Calculated properties

At the DFT-r2SCAN level, Cs₃BaInSn₃(001) surface (C2/c, No. 15) shows a VBM depth below vacuum of 1.35 eV.
According to r2SCAN+SOC, IrRhZnGa(110) surface (F-43m, No. 216) (6.3 Å film) has a γ_surf of 1.91 J m-2.
At the r2SCAN+rVV10 level, FrNbTe₃ (P6₃mc, No. 186) shows a formation energy from the elements of -0.75 eV per atom.
According to r2SCAN+U+rVV10 shifted to the HSE06 gap, CdMn₃Cl₈ (R-3m, No. 166) has a long-wavelength refractive index of 1.82, a high-frequency dielectric constant ε_∞ of 3.32, an optical constant n at 589 nm of 1.85, a static electronic birefringence of 0.047, a birefringence at a wavelength of 589 nm of 0.051 and a V-number of 40.
According to DFT-PBEsol, Al3Co4Ag (P3m1) has a calculated bandgap of 0.00 eV.
At the r2SCAN+rVV10 level, C15H26Br2N2Zn (P1) shows an n-type DOS effective mass of 2.2 m_e, a CB effective density of states at room temperature of 8.1e+19 cm⁻³, a splitting between the lowest and second-lowest conduction bands of 0.76 eV, a m_h* of 4.7 m_e, a valence-band density-of-states effective mass of 5.5 m_e and a hole effective density of states (Nv) at room temperature of 3.2e+20 cm⁻³.
According to r2SCAN+D3(BJ), a neutral hydrogen monovacancy (VH) in phosphonium bromide (PH₄Br) (P4/nmm, No. 129) (48-atom cell) has a mean outward displacement of first-shell atoms from the defect site of -0.179 Å and a largest host-atom relaxation distance of 0.585 Å.
At the SCAN+rVV10 level, Ba₂MgAu(11-20) surface (R3m, No. 160) (14.2 Å film) shows a density of states within about 0.2 eV of the Fermi energy of 0.877 states/eV per atom.
At the DFT-r2SCAN level, Nb2CSe (P63/mmc) shows a closest Nb–C contact distance of 2.22 Å and a closest Nb–Se contact distance of 2.76 Å.
According to DFT-HSE06, ordered Ge₀.₂₅Si₀.₇₅ (Pmmn, No. 59) has a minimum optical phonon frequency ω_min at the Γ point (imaginary modes negative) of 103.9 cm⁻¹.
At the r2SCAN+rVV10 level, Ir₄SnBi₁₂ (Im-3, No. 204) shows an unscreened Drude plasma frequency ħω_p of 3.07 eV, a lowest volume plasmon energy E_p of 14.38 eV, a solar absorptance of an opaque sample of 41 %, a luminous transmittance of a 10 nm thick film of 15 % and an interband ε_2 averaged over 800–2500 nm of 32.
At the DFT-r2SCAN level, Sr₂ZnReO₆ (P2₁/c, No. 14) shows a net magnetization of 0.10 Bohr magnetons per atom.
At the DFT-r2SCAN level, ordered YZn₂Ga₀.₅Al₁.₅ (P-4m2, No. 115) shows an atomic volume of 18.2 Å3/atom.
At the r2SCAN+rVV10 level, Te₃₃.₃₃O₆₆.₆₇ glass (remark: a learned potential made the glass) shows an electronic dielectric constant of 4.76 and a total static dielectric constant of 26.4.
At the r2SCAN+rVV10 with HSE06 band edges level, an arsenic substitutional on sulfur (AsS) in barium trisulfide (BaS₃) (P-42₁m, No. 113) (site 2c at 0 0.5 0.21) shows a number of unpaired electrons in the +1 charge state of 0.00, a number of unpaired electrons in the 0 charge state of 1 and a number of unpaired electrons in the -1 charge state of 0.00.
According to DFT-r2SCAN, Rh₄Ga₂₁ (Cmce, No. 64) has an average QTAIM atomic volume of Rh of 18.4 Å^3 and an average QTAIM atomic volume of Ga of 16.4 Å^3.
According to r2SCAN+U, CuNi2SbO6 (R3) has a formation energy from the elements of -1.23 eV per atom.
According to DFT-r2SCAN, La₂AgZn₂ (P4/mbm, No. 127) has an unscreened Drude plasma frequency ħω_p of 3.23 eV, a minimum Drude plasma frequency over polarization directions of 3.06 eV, a lowest volume plasmon energy E_p of 11.87 eV, a plasmonic quality factor −ε_1/ε_2 at 633 nm of 0.64, a solar absorptance of an opaque sample of 31 % and a luminous transmittance of a 10 nm thick film of 28 %.
At the r2SCAN + spin-orbit coupling level, Ca₄GeN₄ (P2₁/c, No. 14) shows a valence-band spin splitting of 0.00 meV, a VB spin-splitting coefficient α of 0.00 eV Å, a conduction-band spin splitting of 0.00 meV and a coefficient α of the linear-in-k spin splitting in the conduction band of 0.00 eV Å.
At the DFT-r2SCAN level, ZrTaCu (P4/nmm, No. 129) shows a worst-axis resistivity scaling figure of merit ρ_0 × λ of 19.5 ×10⁻¹⁶ Ω m².
According to r2SCAN+rVV10, a tetragonal GeO₂(100)/As₂SO₆(001) junction has a work of separation per unit area of 0.30 J m-2, a shortest film–substrate distance of 2.68 Å and an interface dipole potential of 0.38 eV.
At the r2SCAN+rVV10 level, BiSb₃Te₆ (Cm, No. 8) shows a closest Sb–Te contact distance of 2.95 Å and a closest Bi–Te contact distance of 3.07 Å.
At the WC level, LaYRuCu(110) surface (F-43m, No. 216) (9.8 Å film) (remark: doubtful) shows a density of states within about 0.2 eV of the Fermi energy of 0.708 states/eV per atom.
According to r2SCAN+rVV10, a MoN(10-10)/rhombohedral CuAlO₂(01-12) junction has a shortest film–substrate distance of 1.92 Å.